1. EuPaI6 (europium protactinium iodide) [C2/c]: r2SCAN+rVV10 cell volume (32 atoms) 1456 Å³
2. intermetallic Cu5Al7 [Amm2]: r2SCAN unit cell volume 329.2 Å³, number of atoms in the cell 24
3. BaAu2O2 (barium gold oxide) [I41/amd]: r2SCAN unit-cell volume (20 atoms) 383.2 Å³, volume per atom 19.16 Å³
4. trigonal Se [P3221]: PET-OMAD-S+D3(BJ) (machine-learned potential) (remark: doubtful: it relaxed to a cell whose proportions differ from the given one's by over 8%) cell volume V (3 atoms) 67.27 Å³, volume per atom 22.42 Å³